Computed values

Compound  Space group  Functional  R(450 nm) [%]  R(550 nm) [%]  R(633 nm) [%]  R(650 nm) [%]
NdRu4B4  I41/acd  r²SCAN  53  56  57  57
ThAs2  P4/nmm  r²SCAN  42  32  35  38